DFT results

Calculations on sphalerite (ZnS) with G0W0 from r2SCAN yield a theoretical G₀W₀ gap of 3.80 eV. As measured, it has a band gap of 3.66 eV (β).